Computed values

* tetragonal Al5 Sr2 Zn3 (P-4m2, no. 115), +1.5% biaxial strain in the (110) plane: DFT-r2SCAN (110) out-of-plane strain -1.040 %